{"formula": "MgRhIn5 intermetallic", "sg": "P4/mmm", "xc": "r²SCAN", "bulk modulus K [GPa]": 64}
{"formula": "lithium tin selenide (Li2Sn2Se3)", "sg": "C2/c", "xc": "r²SCAN", "bulk modulus K [GPa]": 18}
{"formula": "VPd9Ga2 intermetallic", "sg": "P4/mmm", "xc": "r²SCAN", "bulk modulus K [GPa]": 176}
{"formula": "MnAg10 intermetallic", "sg": "C2/m", "xc": "PET-OMat-S (machine-learned potential)", "bulk modulus K [GPa]": 85}
{"formula": "Mg2Cu3Zn intermetallic", "sg": "P63/mmc", "xc": "r²SCAN", "bulk modulus K [GPa]": 98}
{"formula": "CsIBr6", "sg": "R-3m", "xc": "SevenNet-l3i5 (machine-learned potential)", "bulk modulus K [GPa]": 7}
{"formula": "TmOI", "sg": "P4/nmm", "xc": "r2SCAN+rVV10", "bulk modulus K [GPa]": 40}
{"formula": "Cd2ScSbO6", "sg": "R3", "xc": "r²SCAN", "bulk modulus K [GPa]": 168}
{"formula": "magnesium lutetium nitride (MgLu3N)", "sg": "Pm-3m", "xc": "GGA-PBEsol", "bulk modulus K [GPa]": 85}
{"formula": "Ca2CoAlO5", "sg": "P21/c", "xc": "r2SCAN+U", "bulk modulus K [GPa]": 140}
{"formula": "tantalum selenide (Ta2Se)", "sg": "P4/nmm", "xc": "r2SCAN+rVV10", "bulk modulus K [GPa]": 87}
{"formula": "Ba2Pd3AgGe4", "sg": "P-4m2", "xc": "r²SCAN", "bulk modulus K [GPa]": 78}
{"formula": "SiSeS", "sg": "P21/c", "xc": "r2SCAN+rVV10", "bulk modulus K [GPa]": 19}
{"formula": "Sc2TiAlO", "sg": "P4/mmm", "xc": "r²SCAN", "bulk modulus K [GPa]": 115}
{"formula": "WAgCu intermetallic", "sg": "I4mm", "xc": "EAM (force field)", "bulk modulus K [GPa]": 123}
{"formula": "Rb2LiAsO4", "sg": "Cmc21", "xc": "r²SCAN", "bulk modulus K [GPa]": 39}